Simulation summary

CaGaNbO5 in C2/c
functional: DFT-r2SCAN
EFG tensor eigenvalue Vzz for Ca: 5.29 ×10²¹ V/m²
EFG asymmetry (Ca): 0.10
magnitude of e²qQ/h at the Ca site: 5.22 MHz
highest-frequency Ca NQR line: 1.12 MHz
EFG tensor eigenvalue Vzz for Ga: 3.22 ×10²¹ V/m²
EFG asymmetry (Ga): 0.34

MnV2SbO8 in Cmmm
functional: r2SCAN+U
Curie temperature: 252 K
mean-field ordering temperature: 374 K
Weiss temperature θW: 244 K
magnon bandwidth W: 212 meV
magnon stiffness constant D: 157 meV Å²
Aex: 3.1 pJ/m

tungsten disulfide (0001) with a cubic lanthanum(111) overlayer
functional: r2SCAN+rVV10
shortest nearest-neighbour distance across the interface: 2.97 Å
interface dipole barrier: -1.06 eV

O7Rb4Si2Zn in P-1, #2
functional: DFT-r2SCAN
E above hull: 63 meV/atom
atomisation energy per atom: 4.73 eV per atom
crystallographic density Dx: 3.66 g cm⁻³

GeMn2Ti in Fm-3m, #225
functional: r2SCAN + spin-orbit coupling
Mn orbital moment for magnetization along the a axis: 0.009 μB
Ti orbital moment for magnetization along the a axis: -0.013 μB

NbRh2 in Cmmm, #65
functional: DFT-r2SCAN
interband ε2 at 0.5 eV: 59
interband ε2 at 0.75 eV: 54
interband ε2 at 1 eV: 44
interband ε2 at 1.25 eV: 43
interband ε2 at 1.5 eV: 49
interband ε2 at 2 eV: 42

InO8P2Sr in C2/m, #12
functional: DFT-r2SCAN
stiffness matrix element C46: -4.4 GPa

La8Au2In in C2/m
functional: DFT-r2SCAN
average QTAIM atomic volume of La: 29.8 Å3
average QTAIM atomic volume of Au: 35.9 Å3
average QTAIM atomic volume of In: 43.1 Å3

CuGe4Pd3Sr2 in P-4m2, #115
functional: DFT-r2SCAN
ρa(300 K): 35 uOhm cm
electrical resistivity along the c axis at 300 K: 33 uOhm cm

Cr2Mg2O7(110) surface in C2/m, #12, slab thickness = 9.9 Å
functional: DFT (LDA)
max. atomic spin moment ms: 1.723 μB

Ba3Nb2O9Y in P-3m1, #164
functional: DFT-r2SCAN
computed E_gap: 0.00 eV

CHoRh3 in Pm-3m, #221
functional: DFT-r2SCAN
shear modulus G: 85.0 GPa
E-modulus: 226 GPa
transverse contraction ratio: 0.33
crystallographic density Dx: 11.4 g cm⁻³
K: 218 GPa
universal elastic anisotropy (AU): 0.01

CuF6LiTl in P-31c, #163
functional: DFT-r2SCAN
NN Cu–F separation: 2.00 Å
NN Li–F separation: 2.00 Å
NN Tl–F separation: 2.19 Å

Al3CaIr2 in P4/mmm, #123
functional: DFT-PBEsol
lowest zone-center optical phonon frequency (negative if imaginary): 79.10 1/cm

Ge4Rh4ScTi in Cmmm, #65
functional: DFT-HSE06
ΔEf: -0.77 eV per atom

H4Mg3O in P3m1, #156
functional: DFT-r2SCAN
crystallographic density Dx: 1.76 g cm⁻³
energy above the lowest-energy combination of other phases: 61 meV/atom
atomisation energy per atom: 3.05 eV per atom